Simulation summary

SrAg5(11-21) [P6/mmm]/AlInN2(010) [Pmc21] [wurtzite (10-10)] by r²SCAN+rVV10 (remark: this method failed a lab check: work of separation) => ideal work of separation (W_sep) 1.91 J/m^2
Fd-3m HfW2(110) on Pnma IrGe(011) by r²SCAN+rVV10 => ideal work of separation (W_sep) 4.93 J/m^2, shortest interatomic distance across the interface 2.57 Å, contact potential difference Φ(HfW2) − Φ(IrGe) -0.677 eV
Ti(0001) [P63/mmc]/CaI2(0001) [P-3m1] by r²SCAN+rVV10 (remark: this method failed a lab check: work of separation) => ideal work of separation (W_sep) 0.568 J/m^2
Hf(0001) [P63/mmc]/Sr2B2O5(001) [P21/c] by r²SCAN+rVV10 (remark: this method failed a lab check: work of separation) => ideal work of separation (W_sep) 1.45 J/m^2
I4/mmm Y2BiO2(101) on R-3m Al4C3(0001) by r²SCAN+rVV10 (remark: this method failed a lab check: work of separation) => ideal work of separation (W_sep) 0.909 J/m^2
Te2O5(100) [P21]/NaTmS2(0001) [R-3m] by r²SCAN+rVV10 => ideal work of separation (W_sep) 0.742 J/m^2, shortest interatomic distance across the interface 2.13 Å, interface dipole barrier 5.14 eV
Na(110)/Sn-terminated 211 MAX-structured Zr2SnC(0001) by r²SCAN+rVV10 => separation work 1.65 J/m^2, work of adhesion Wad (at most 2γ_metal) 0.53 J/m^2, contact angle 0 deg, film–substrate separation 2.53 Å
Tl(0001) [P63/mmc]/SiO2(001) [P41212] by r²SCAN+rVV10 (remark: this method failed a lab check: work of separation) => ideal work of separation (W_sep) 1.21 J/m^2
Fd-3m MgCu2(100) on Ibam Ba2ZnSb2(010) by r²SCAN+rVV10 (remark: this method failed a lab check: work of separation) => ideal work of separation (W_sep) 1.56 J/m^2
Pd3Sn(110) [Pm-3m]/Ga2O3(100) [C2/m] by r²SCAN+rVV10 (remark: this method failed a lab check: work of separation) => ideal work of separation (W_sep) 1.11 J/m^2
NiSi(111) [Pnma]/LaCuO2(01-12) [R-3m] by r²SCAN+rVV10 (remark: this method failed a lab check: work of separation) => ideal work of separation (W_sep) 1.54 J/m^2
Al(111) on ZrO2(100) (polar orthorhombic hafnia structure) by r²SCAN+rVV10 (remark: this method failed its lab check) => separation work 1.39 J/m^2, work of adhesion Wad (at most 2γ_metal) 1.39 J/m^2, contact angle 69 deg